Simulation summary

Calculations on K2Na2Gd4Nb2O13 (C2/c, monoclinic) with r2SCAN yield a net moment per formula unit of 0.00 μB.
Calculations on Mn3Si (Pm-3n, cubic) with r2SCAN (remark: the magnetic order is undecided) yield a magnetic moment per formula unit of 0.00 μB.
Calculations on CoPtNi2 (P4/mmm) with SCAN yield a magnetic moment per formula unit of 4.05 μB.
Calculations on Ti2Cu3 (Cmcm) with PBEsol (remark: other calculations of this phase find no net moment) yield a net magnetisation per formula unit of 0.93 μB.
Calculations on MnPt3 (P4/mmm, tetragonal) with r2SCAN yield a net magnetic moment of 0.00 μB per formula unit.
Calculations on NaSrGe2O6 (Fm-3m, cubic) with r2SCAN+rVV10 (remark: the magnetic order is undecided) yield a total spin moment of 1.0 μB/formula unit.
With r2SCAN, we obtain for La2NpN4 (Pbam, orthorhombic) a total magnetic moment per formula unit of 0.00 μB.
Calculations on Ag15GaBP15N32 (I-4, tetragonal) with r2SCANh yield a total spin moment per formula unit of 0.00 μB.
With r2SCAN+rVV10, we obtain for Al2CTe (I-42d, tetragonal) a net magnetisation per formula unit of 0.00 μB.
Calculations on ZnBe5N4 (P63mc) with r2SCAN yield a net moment of 0.00 μB/formula unit.
With PBEsol+U, we obtain for beta1-K2UF6 (remark: other calculations of this phase find no net moment) a net moment of 2.00 μB/formula unit.
With HSE06, we obtain for Heusler Pd2TiSn a net magnetic moment of 0.00 μB per formula unit.
Calculations on RbKSi2H6 (R-3m) with PBE yield a net moment per formula unit of 0.00 μB.
With rMS-RPBEl, we obtain for GdBiS3 (Cm, monoclinic) (remark: another spin order may be lower) a magnetic moment of 7.0 μB/formula unit.
Calculations on LaPu2H8 (Immm, orthorhombic) with r2SCAN yield a magnetic moment per formula unit of 0.00 μB.
Calculations on Gd2Mn2Si5Ge (Amm2, orthorhombic) with PBEsol+SOC (remark: another spin order may be lower) yield a magnetic moment of 13.92 μB/formula unit.
Calculations on UPd2Ga3 (P6/mmm) with PBEsol (remark: not the ground state) yield a total spin moment of 2.21 μB/formula unit.
With r2SCAN+rVV10, we obtain for tetragonal LaPt2Ge2 a net magnetic moment of 0.00 μB per formula unit.
With HSE06, we obtain for ScNb3O6 (P6322, hexagonal) a magnetic moment per formula unit of 0.00 μB.
With r2SCAN, we obtain for Re47Sn (P-62m, hexagonal) a total magnetic moment of 0.00 μB/formula unit.
Calculations on Sm2ZnAl (P4/mmm, tetragonal) with PBEsol+SOC (remark: another spin order may be lower) yield a net magnetic moment of 11.86 μB/formula unit.
Calculations on Ru7Pt (P4/mmm, tetragonal) with WC yield a total spin moment per formula unit of 0.00 μB.
With r2SCAN, we obtain for Sc2HfVO (P4/mmm) (remark: not the ground state) a total spin moment of 1.88 μB per formula unit.
Calculations on LaCo2Al9 (P6/mmm, hexagonal) with r2SCAN yield a magnetic moment per formula unit of 0.00 μB.
Calculations on Cu3As4O6F6 (I23, cubic) with r2SCAN+U yield a total spin moment of 0.00 μB per formula unit.
Calculations on Gd2O3 (P6/mmm, hexagonal) with PBE (remark: another spin order may be lower) yield a net magnetisation per formula unit of 14.0 μB.
Calculations on MnSi2O5 (C2/c, monoclinic) with PBE+U yield a net magnetic moment of 0.00 μB per formula unit.
With r2SCAN+U, we obtain for SrCa7Mn5Ti3O24 (Cm, monoclinic) a total spin moment per formula unit of 3.00 μB.
With PBE, we obtain for WMn4Co10Ge5 (R-3m) (remark: another spin order may be lower) a magnetic moment of 23.78 μB per formula unit.
Calculations on Mn2HfZr2S8 (C2/m) with r2SCAN (remark: another spin order may be lower) yield a total spin moment of 10.00 μB per formula unit.
With WC, we obtain for Co8Fe4Si3Ge (Pm-3m, cubic) (remark: another spin order may be lower) a total spin moment per formula unit of 21.3 μB.
Calculations on MnS2 (P63mc, hexagonal) with optB88-vdW (remark: other calculations of this phase find no net moment) yield a magnetic moment of 2.83 μB/formula unit.